Computed values

* YBi2F11 [Ibam]: HSE06 hybrid DFT theoretical band gap with spin-orbit coupling 0.00 eV